Calculations on cubic TaNbCo4 (F-43m, cubic) with vdW-DF2 yield a cell volume V of 322.0 Å³ and a number of atoms in the cell of 24.

Calculations on Nd3TaO7 (Cmcm) with DFT-r2SCAN yield a unit-cell volume (44 atoms) of 631.8 Å³ and a volume per atom of 14.36 Å³.

With DFT-r2SCAN, we obtain for PbSn (Pmma) a volume of the conventional unit cell of 154.5 Å³ and a number of formula units Z of 2.

With vdW-DF2, we obtain for trigonal HfMo3V2N6 (P3m1, trigonal) a volume of the conventional unit cell (12 atoms) of 127.5 Å³ and a volume per atom of 10.62 Å³.

Calculations on monoclinic SnWTe4 (P2/m, monoclinic) with rev-vdW-DF2 yield a unit cell volume (6 atoms) of 175.1 Å³.

Calculations on orthorhombic Zr4CoNi (Cmme, orthorhombic) with MACE-MPA-0 (machine-learned potential) yield a volume of the conventional unit cell of 446.1 Å³ and a number of formula units Z of 4.

With mBEEF, we obtain for Fe6AlGaSi4 (I4/mmm) a cell volume (24 atoms) of 250.5 Å³.

Calculations on NdSeF (P4/nmm) with DFT-r2SCAN yield a unit cell volume of 115.9 Å³ and a number of formula units Z of 2.

Calculations on hexagonal Zr3Co2RhGa3 (P-62m, hexagonal) with DFT-r2SCAN yield a unit cell volume of 144.1 Å³, a number of formula units Z of 1 and a volume per atom of 16.01 Å³.

Calculations on monoclinic Co2PdNi3 (P2/m, monoclinic) with MACE-MPA-0 (machine-learned potential) yield a unit cell volume (Z = 1) of 70.95 Å³.

Calculations on Na4B2O5 (C2/c) with DFT-r2SCAN yield a volume of the unit cell of 489.7 Å³ and a number of formula units Z of 4.

With DFT-r2SCAN, we obtain for monoclinic Cu2Ge3O8 (C2/m, monoclinic) a conventional cell volume of 267.8 Å³ and a number of formula units Z of 2.

Calculations on tetragonal MnNiCu2 (I4/mmm, tetragonal) with DFT-r2SCAN yield a cell volume V of 94.40 Å³ and a number of formula units Z of 2.

With DFT-PBEsol, we obtain for monoclinic Lu2GaAlS5O (Cm, monoclinic) a conventional cell volume of 387.9 Å³ and a number of atoms in the cell of 20.

With DFT-PBEsol, we obtain for trigonal Pt2Al3 (P-3m1, trigonal) a unit cell volume (5 atoms) of 79.34 Å³ and a volume per atom of 15.87 Å³.

Calculations on monoclinic Ba2CaAl2As4 (C2/m, monoclinic) with DFT-r2SCAN yield a cell volume V (18 atoms) of 488.1 Å³.

Calculations on tetragonal cadmium telluride (P4_2/mnm, tetragonal) with DFT-PBEsol yield a cell volume (8 atoms) of 288.9 Å³.

With PET-OMat-S (machine-learned potential), we obtain for tetragonal Co2NiSi6 (I4/mmm, tetragonal) a conventional cell volume (18 atoms) of 231.8 Å³.

With r2SCAN+rVV10, we obtain for monoclinic Zr6Ga2FeN3 (C2/m, monoclinic) a volume of the conventional unit cell (24 atoms) of 379.9 Å³.

Calculations on HfGeSi2O8 (Cmm2) with DFT-PBEsol yield a cell volume V (Z = 2) of 224.9 Å³.

Calculations on monoclinic CaPd3Si2 (C2/m, monoclinic) with DFT-r2SCAN yield a unit cell volume (36 atoms) of 604.4 Å³.

Calculations on CaF2-type cobalt disilicide with GFN1-xTB (tight binding) yield a conventional cell volume of 164.1 Å³, a number of atoms in the cell of 12 and a volume per atom of 13.68 Å³.

With DFT-PBEsol, we obtain for orthorhombic BeZn3TeS3 (Ima2, orthorhombic) a cell volume V (32 atoms) of 635.5 Å³.

With DFT (LDA), we obtain for cubic AuGeSb (F-43m, cubic) a unit cell volume (12 atoms) of 268.3 Å³.

Calculations on Au2O3 (Fdd2) with r2SCAN+rVV10 yield a conventional cell volume (40 atoms) of 518.8 Å³.

With DFT-r2SCAN, we obtain for monoclinic Sr16CrTe15O64 (P2, monoclinic) a volume of the conventional unit cell of 1468 Å³, a number of formula units Z of 1 and a volume per atom of 15.29 Å³.

With DFT-HSE06, we obtain for hexagonal ZrPtGe (P6_3mc, hexagonal) a unit cell volume (6 atoms) of 106.7 Å³.

With DFT (LDA), we obtain for AlWMoNi (F-43m) a unit cell volume (16 atoms) of 219.3 Å³.

Calculations on monoclinic Cs2Li3I5 (C2/m, monoclinic) with r2SCAN+rVV10 yield a unit cell volume of 757.2 Å³ and a number of atoms in the cell of 20.

Calculations on cubic thorium dioxide (Fm-3m, cubic) with optB86b-vdW yield a unit cell volume of 175.1 Å³ and a number of formula units Z of 4.

With DFT-r2SCAN, we obtain for tetragonal La2Ag2Ti2GeO10 (I4/mmm, tetragonal) a cell volume (Z = 2) of 416.5 Å³.

With rSCAN, we obtain for zinc blende indium phosphide (F-43m, cubic) a cell volume (Z = 4) of 205.3 Å³.